Q: What does r²SCAN+SOC give for In4PtSc5 (space group P4/mmm)?
A: The unit cell volume is 214.3 Å³ and the number of atoms in the cell is 10.

Q: What does PBEsol give for AlIr2Zn (space group P4/mmm)?
A: The unit cell volume is 53.38 Å³ and the number of atoms in the cell is 4.

Q: What does r2SCAN give for full-Heusler LuPd2Sn?
A: The unit cell volume is 296.2 Å³ and the number of atoms in the cell is 16.

Task: estimate the r2SCAN result for Au8In3Sn (space group R3m).
Answer: unit cell volume (hexagonal axes) 744.0 Å³ and number of atoms in the cell 36

Task: estimate the r²SCAN+rVV10 result for Re2S3Se (space group P3m1).
Answer: unit cell volume 110.7 Å³ and number of formula units Z 1

Task: estimate the PET-OMAD-S (machine-learned potential) result for CaSe4Y2 (space group Imma).
Answer: unit cell volume 763.1 Å³ and number of atoms in the cell 28

Q: What does PBEsol give for Al2Ga2SnSb2Te (space group C2)?
A: The unit cell volume is 469.5 Å³ and the number of atoms in the cell is 16.

Task: estimate the PBEsol result for Hf3O8Zr (space group Cm).
Answer: unit cell volume 467.4 Å³, number of atoms in the cell 48 and volume per atom 9.737 Å³

Q: What does MACE-MPA-0 (machine-learned potential) give for Mg2SiMoO7 (space group Cm)?
A: The unit cell volume (22 atoms) is 273.7 Å³.

Task: estimate the r2SCAN result for Ba5Ca2Rh3 (space group Cmc2_1).
Answer: unit cell volume (Z = 4) 1387 Å³

Task: estimate the r2SCAN result for Sn2TiZr5 (space group I4/mmm).
Answer: unit cell volume 345.6 Å³ and number of formula units Z 2

Task: estimate the PBEsol result for GeSe3Sn2 (space group Cm).
Answer: unit cell volume (12 atoms) 296.0 Å³

Task: estimate the HSE06 result for orthorhombic GeMnN2.
Answer: unit cell volume (16 atoms) 191.0 Å³

Task: estimate the r²SCAN+rVV10 result for CdI3 (space group C2).
Answer: unit cell volume 656.8 Å³, number of formula units Z 4 and volume per atom 41.05 Å³

Q: What does r²SCAN+rVV10 give for NiP8 (space group C2/m)?
A: The unit cell volume is 636.8 Å³ and the number of atoms in the cell is 36.

Task: estimate the PBE+D3(BJ) result for HfTa2Te8Zr (space group P2/m).
Answer: unit cell volume (12 atoms) 320.6 Å³ and volume per atom 26.72 Å³

Q: What does PBE give for Ga2Mo4Ni3 (space group I4/mmm)?
A: The unit cell volume is 251.8 Å³ and the number of atoms in the cell is 18.

Task: estimate the PBEsol result for Ti3W5 (space group Im-3m).
Answer: unit cell volume (16 atoms) 248.1 Å³

Task: estimate the PBEsol result for Be2Pb2SSe3 (space group P3m1).
Answer: unit cell volume 193.4 Å³ and number of formula units Z 1

Task: estimate the SOGGA result for Cu2GeTe3 (space group Immm).
Answer: unit cell volume 250.8 Å³ and number of atoms in the cell 12

Task: estimate the r2SCAN result for Al4EuRhSi2 (space group P4/mmm).
Answer: unit cell volume 143.2 Å³, number of formula units Z 1 and volume per atom 17.90 Å³

Task: estimate the PET-OMat-S (machine-learned potential) result for CoMgO2 (space group P3m1).
Answer: unit cell volume (Z = 3) 147.1 Å³

Q: What does revTPSS give for HoIr (space group Pm-3m)?
A: The unit cell volume is 38.14 Å³ and the number of formula units Z is 1.

Task: estimate the TPSS result for N3NbZr2 (space group P-3m1).
Answer: unit cell volume 70.35 Å³ and number of atoms in the cell 6

Task: estimate the PBE0 result for paraelectric ISSb.
Answer: unit cell volume (Z = 4) 392.8 Å³

Task: estimate the r²SCAN+rVV10 result for CaO4Sr (space group C2).
Answer: unit cell volume (12 atoms) 163.7 Å³ and volume per atom 13.64 Å³

Q: What does rVV10 give for C5Si4Zr2 (space group R-3m)?
A: The unit cell volume (hexagonal axes) is 401.6 Å³, the number of formula units Z is 3 and the volume per atom is 12.17 Å³.

Task: estimate the SevenNet-0 (machine-learned potential) result for Co7Ir (space group P4/mmm).
Answer: unit cell volume 89.77 Å³, number of atoms in the cell 8 and volume per atom 11.22 Å³

Task: estimate the r2SCAN result for CaO6SrTi2 (space group Amm2).
Answer: unit cell volume 235.5 Å³, number of atoms in the cell 20 and volume per atom 11.78 Å³

Q: What does r2SCAN give for BaPt5 (space group P6/mmm)?
A: The unit cell volume is 116.2 Å³ and the number of atoms in the cell is 6.

Q: What does CHGNet 0.3.0 (machine-learned potential) give for anatase-type O2Sn (space group I4_1/amd)?
A: The unit cell volume is 171.8 Å³, the number of atoms in the cell is 12 and the volume per atom is 14.31 Å³.

Task: estimate the rVV10 result for Hf4S5Te3 (space group P3m1).
Answer: unit cell volume (12 atoms) 311.7 Å³